## CsBaF3 [R3c], on the lattice of FrBaF3
PBE0+SOC results
theoretical smallest direct gap: 8.205 eV

## CdAs2 [#98]
r²SCAN+rVV10 results
density: 5.83 g/cm³
energy above competing phases: -25 meV/atom
cohesive energy: 2.62 eV/atom
expt.: density 5.86 g/cm³ (293 K)

## C10H7FN2O2 [P21]
r²SCAN+rVV10 results
field gradient Vzz (F): 27.1 ×10²¹ V/m²
field gradient's asymmetry (F): 0.18

## SnGe [Imm2], +1.12% shear strain between [010] and [100]
PBEsol results
lowest optical phonon at the zone centre (negative if imaginary): 31.53 cm⁻¹

## MoC [F-43m], type: rock salt
the relaxation of a second structure type (r²SCAN) results
change of volume to the rock-salt form: -19.1 %
theoretical change of the functional's gap to the rock-salt form: 0.00 eV

## CoPtTeO6 [P42nm]
r²SCAN+U results
energy above hull: 0.0 meV/atom
density: 8.05 g/cm³
formation energy with spin-orbit coupling: -1.092 eV/atom

## InPTe4 [#112]
r²SCAN+rVV10 results
energy above hull: 132 meV/atom
cohesive energy: 2.75 eV/atom
density: 4.90 g/cm³
formation energy with spin-orbit coupling: -0.048 eV/atom

## BaMg2Ag3 [#123]
HSE06 results
theoretical band gap: 0.00 eV

## C5H4N4S [#72]
r²SCAN+rVV10 results
electron mass (along c): 2.5 m_e
electron mass (along a): 2.5 m_e
electron mass (along b): 5.3 m_e

## GaP(110) (F-43m)/ZnSe(110) (F-43m) junction
r²SCAN+rVV10 with dielectric-dependent hybrid r²SCAN band edges results
remark: this method missed its lab check
conduction offset (film less substrate): 0.13 eV

## a-Zr0.57Ta0.27Si0.1Nb0.06O2.17
r²SCAN+rVV10 results
remark: a learned potential made the glass; this method failed its lab check; its conductivities tend to be low
Allen-Feldman thermal conductivity (100 K): 0.407 W/(m K)
Allen-Feldman thermal conductivity (150 K): 0.569 W/(m K)
Allen-Feldman thermal conductivity (200 K): 0.687 W/(m K)
Allen-Feldman thermal conductivity (250 K): 0.772 W/(m K)
Allen-Feldman thermal conductivity (400 K): 0.914 W/(m K)
Allen-Feldman thermal conductivity (500 K): 0.959 W/(m K)

## ThSi2-type YSi2
PBEsol+U results
density of states within about 0.4 eV of the Fermi level: 0.429 states/eV per atom